Calculated properties

According to r2SCAN, ZrNiIn2 (Cmcm) has an electrons per atom (filled shells, In 5p) of 2.4 and a band centre from the Fermi level (filled shells, In 5p) of -3.48 eV.
According to r2SCAN+U, Sr2FeAs2O6 (C2/m) has an electrons per atom (filled shells, O 2p) of 5.1 and a band centre from the valence band top (filled shells, O 2p) of -3.59 eV.
At the r2SCAN+rVV10 level, Na<sub>4</sub>SnSe<sub>4</sub> (P-42<sub>1</sub>c, #114) shows an electrons per atom (filled shells, Sn 5s) of 1.2, a band centre from the valence band top (filled shells, Sn 5s) of -7.52 eV, an electrons per atom (filled shells, Sn 5p) of 2.1, an electrons per atom (filled shells, Se 4p) of 4.9 and a band centre from the valence band top (filled shells, Se 4p) of -1.44 eV.
At the r2SCAN level, euclase (BeAlSiO<sub>4</sub>(OH)) shows an electrons per atom (filled shells, O 2p) of 5.1 and a band centre from the valence band top (filled shells, O 2p) of -2.97 eV.
At the r2SCAN level, Ba(AsF6)F (P-1) shows an electrons per atom (filled shells, F 2p) of 5.6 and a band centre from the valence band top (filled shells, F 2p) of -3.06 eV.
According to r2SCAN, W2Ir9Pd (P4/mmm) has an electrons per atom (filled shells, W 5d) of 4.8, a band centre from the Fermi level (filled shells, W 5d) of -4.05 eV, an electrons per atom (filled shells, Ir 5d) of 7.8, a band centre from the Fermi level (filled shells, Ir 5d) of -3.75 eV, an electrons per atom (filled shells, Pd 4d) of 9.2 and a band centre from the Fermi level (filled shells, Pd 4d) of -3.44 eV.
According to r2SCAN+U+rVV10, AgMn<sub>3</sub>I<sub>8</sub> (C2/m, #12) has an electrons per atom (filled shells, Ag 4d) of 9.8, a band centre from the Fermi level (filled shells, Ag 4d) of -3.54 eV, an electrons per atom (filled shells, Mn 3d) of 5.2, a band centre from the Fermi level (filled shells, Mn 3d) of -4.05 eV, an electrons per atom (filled shells, I 5p) of 5.5 and a band centre from the Fermi level (filled shells, I 5p) of -2.15 eV.
According to r2SCAN, Ba5Ta2O9Cl2 (P63/mmc) has an electrons per atom (filled shells, Ba 5p) of 5.9, a band centre from the valence band top (filled shells, Ba 5p) of -10.91 eV, an electrons per atom (filled shells, Ta 5d) of 2.5, a band centre from the valence band top (filled shells, Ta 5d) of -3.14 eV, an electrons per atom (filled shells, O 2p) of 5.1 and a band centre from the valence band top (filled shells, O 2p) of -1.78 eV.
At the r2SCAN level, HfPd<sub>7</sub>As<sub>2</sub> (I4/mmm, #139) shows an electrons per atom (filled shells, As 4p) of 3.5 and a band centre from the Fermi level (filled shells, As 4p) of -4.94 eV.
According to r2SCAN, YNbC<sub>2</sub> (Pnma, #62) has an electrons per atom (filled shells, Y 4d) of 1.9, an electrons per atom (filled shells, Nb 4d) of 3.8, an electrons per atom (filled shells, C 2p) of 3.2 and a band centre from the Fermi level (filled shells, C 2p) of -2.81 eV.
At the r2SCAN level, Rb3Y2(BO3)3 (Pna21) shows an electrons per atom (filled shells, O 2p) of 5.0 and a band centre from the valence band top (filled shells, O 2p) of -2.27 eV.
According to r2SCAN, ZrMnGa<sub>2</sub> (P4/mmm, #123) has an electrons per atom (filled shells, Zr 4d) of 3.4, a band centre from the Fermi level (filled shells, Zr 4d) of -2.18 eV, an electrons per atom (filled shells, Mn 3d) of 5.5, a band centre from the Fermi level (filled shells, Mn 3d) of -3.05 eV, an electrons per atom (filled shells, Ga 4s) of 1.1 and a band centre from the Fermi level (filled shells, Ga 4s) of -6.79 eV.
According to r2SCAN, Th<sub>2</sub>Ni<sub>7</sub> (R-3m, #166) has an electrons per atom (filled shells, Th 6d) of 3.1, a band centre from the Fermi level (filled shells, Th 6d) of -3.12 eV, an electrons per atom (filled shells, Th 5f) of 0.7, a band centre from the Fermi level (filled shells, Th 5f) of -2.05 eV, an electrons per atom (filled shells, Ni 3d) of 8.8 and a band centre from the Fermi level (filled shells, Ni 3d) of -2.04 eV.
According to r2SCAN+rVV10, Gd6CoTe2 (P-62m) has an electrons per atom (filled shells, Te 5s) of 1.6, a band centre from the Fermi level (filled shells, Te 5s) of -12.66 eV, an electrons per atom (filled shells, Te 5p) of 4.3 and a band centre from the Fermi level (filled shells, Te 5p) of -4.47 eV.
According to r2SCAN, Y<sub>3</sub>Ni<sub>7</sub>As<sub>4</sub> (C2/m, #12) has an electrons per atom (filled shells, As 4p) of 3.9 and a band centre from the Fermi level (filled shells, As 4p) of -4.36 eV.
According to r2SCAN, ThIn (Pbcm, #57) has an electrons per atom (filled shells, In 5p) of 2.0 and a band centre from the Fermi level (filled shells, In 5p) of -1.77 eV.
At the r2SCAN level, Zn<sub>3</sub>Ta<sub>14</sub>S<sub>24</sub> (P1, #1) shows an electrons per atom (filled shells, Zn 3d) of 10, a band centre from the Fermi level (filled shells, Zn 3d) of -8.73 eV, an electrons per atom (filled shells, Ta 5d) of 4.0, a band centre from the Fermi level (filled shells, Ta 5d) of -3.80 eV, an electrons per atom (filled shells, S 3p) of 4.5 and a band centre from the Fermi level (filled shells, S 3p) of -4.91 eV.
According to r2SCAN+rVV10, Rb4SnS4 (P-43n) has an electrons per atom (filled shells, Rb 4p) of 6.0, a band centre from the valence band top (filled shells, Rb 4p) of -9.95 eV, an electrons per atom (filled shells, Sn 5s) of 1.1, a band centre from the valence band top (filled shells, Sn 5s) of -7.58 eV, an electrons per atom (filled shells, Sn 5p) of 2.1 and an electrons per atom (filled shells, S 3p) of 5.1.
At the r2SCAN level, ZrMn2Ni9 (P4/mmm) shows an electrons per atom (filled shells, Zr 4d) of 3.3, a band centre from the Fermi level (filled shells, Zr 4d) of -3.17 eV, an electrons per atom (filled shells, Mn 3d) of 5.7, a band centre from the Fermi level (filled shells, Mn 3d) of -2.60 eV, an electrons per atom (filled shells, Ni 3d) of 8.8 and a band centre from the Fermi level (filled shells, Ni 3d) of -2.09 eV.
According to r2SCAN+rVV10, ordered Hg<sub>0.5</sub>Cd<sub>0.5</sub>S (P-4m2, #115) has an electrons per atom (filled shells, Hg 5d) of 10, a band centre from the valence band top (filled shells, Hg 5d) of -6.25 eV, an electrons per atom (filled shells, Cd 4d) of 10, a band centre from the valence band top (filled shells, Cd 4d) of -7.85 eV, an electrons per atom (filled shells, S 3p) of 5.1 and a band centre from the valence band top (filled shells, S 3p) of -2.38 eV.
According to r2SCAN+rVV10, Ba<sub>2</sub>SnS<sub>4</sub> (P2<sub>1</sub>/c, #14) has an electrons per atom (filled shells, Ba 5p) of 6.0, a band centre from the valence band top (filled shells, Ba 5p) of -12.05 eV, an electrons per atom (filled shells, Sn 5s) of 1.2, a band centre from the valence band top (filled shells, Sn 5s) of -8.12 eV, an electrons per atom (filled shells, Sn 5p) of 2.1 and an electrons per atom (filled shells, S 3p) of 5.0.
At the r2SCAN level, Ti<sub>2</sub>CoGe<sub>2</sub> (C2/m, #12) shows an electrons per atom (filled shells, Ge 4p) of 3.1 and a band centre from the Fermi level (filled shells, Ge 4p) of -3.67 eV.
At the r2SCAN level, Mg2Rh3Sn (P-3m1) shows an electrons per atom (filled shells, Rh 4d) of 8.7, a band centre from the Fermi level (filled shells, Rh 4d) of -2.27 eV, an electrons per atom (filled shells, Sn 5s) of 1.3, a band centre from the Fermi level (filled shells, Sn 5s) of -8.47 eV, an electrons per atom (filled shells, Sn 5p) of 2.9 and a band centre from the Fermi level (filled shells, Sn 5p) of -3.98 eV.
At the r2SCAN+rVV10 level, K<sub>4</sub>ZnAs<sub>2</sub> (R-3m, #166) shows an electrons per atom (filled shells, As 4p) of 4.7 and a band centre from the valence band top (filled shells, As 4p) of -0.82 eV.
At the r2SCAN+U level, Ba<sub>4</sub>CuIr<sub>2</sub>O<sub>9</sub> (P1, #1) shows an electrons per atom (filled shells, Ba 5p) of 5.9, a band centre from the valence band top (filled shells, Ba 5p) of -12.07 eV, an electrons per atom (filled shells, Cu 3d) of 9.3, a band centre from the valence band top (filled shells, Cu 3d) of -4.40 eV, an electrons per atom (filled shells, Ir 5d) of 6.7 and a band centre from the valence band top (filled shells, Ir 5d) of -3.77 eV.
According to r2SCAN, Zr<sub>2</sub>CoCuSn<sub>2</sub> (P3m1, #156) has an electrons per atom (filled shells, Zr 4d) of 3.2, a band centre from the Fermi level (filled shells, Zr 4d) of -2.48 eV, an electrons per atom (filled shells, Co 3d) of 7.9, a band centre from the Fermi level (filled shells, Co 3d) of -1.90 eV, an electrons per atom (filled shells, Cu 3d) of 9.7 and a band centre from the Fermi level (filled shells, Cu 3d) of -3.95 eV.
According to r2SCAN+rVV10, Cs3IrCl7 (P4/mbm) has an electrons per atom (filled shells, Cs 5p) of 6.0, a band centre from the valence band top (filled shells, Cs 5p) of -6.61 eV, an electrons per atom (filled shells, Ir 5d) of 7.1, a band centre from the valence band top (filled shells, Ir 5d) of -3.00 eV, an electrons per atom (filled shells, Cl 3p) of 5.5 and a band centre from the valence band top (filled shells, Cl 3p) of -2.06 eV.
According to r2SCAN, MgPd<sub>6</sub>Al<sub>8</sub> (R-3, #148) has an electrons per atom (filled shells, Pd 4d) of 9.4, a band centre from the Fermi level (filled shells, Pd 4d) of -4.10 eV, an electrons per atom (filled shells, Al 3p) of 2.2 and a band centre from the Fermi level (filled shells, Al 3p) of -3.50 eV.
At the r2SCAN level, CaZnPb (P6<sub>3</sub>mc, #186) shows an electrons per atom (filled shells, Zn 3d) of 10, a band centre from the Fermi level (filled shells, Zn 3d) of -8.00 eV, an electrons per atom (filled shells, Pb 6s) of 1.8, a band centre from the Fermi level (filled shells, Pb 6s) of -9.42 eV, an electrons per atom (filled shells, Pb 6p) of 4.1 and a band centre from the Fermi level (filled shells, Pb 6p) of -2.64 eV.
At the r2SCAN level, Mn<sub>7</sub>Ru<sub>6</sub> (C2, #5) shows an electrons per atom (filled shells, Mn 3d) of 5.7, a band centre from the Fermi level (filled shells, Mn 3d) of -3.11 eV, an electrons per atom (filled shells, Ru 4d) of 7.3 and a band centre from the Fermi level (filled shells, Ru 4d) of -2.75 eV.
According to r2SCAN, KNa<sub>3</sub>Au<sub>2</sub>As<sub>2</sub> (Pm, #6) has an electrons per atom (filled shells, As 4p) of 4.4 and a band centre from the valence band top (filled shells, As 4p) of -1.78 eV.
At the r2SCAN level, AlOF (P2<sub>1</sub>/c, #14) shows an electrons per atom (filled shells, Al 3p) of 0.6, a band centre from the valence band top (filled shells, Al 3p) of -3.82 eV, an electrons per atom (filled shells, O 2p) of 5.2, a band centre from the valence band top (filled shells, O 2p) of -2.08 eV, an electrons per atom (filled shells, F 2p) of 5.7 and a band centre from the valence band top (filled shells, F 2p) of -4.17 eV.